Crystal; Symmetry; Method; Unit cell volume (Z = 2) [Å³]
orthorhombic IrPSe; Pmn2_1, No. 31; r²SCAN; 102.4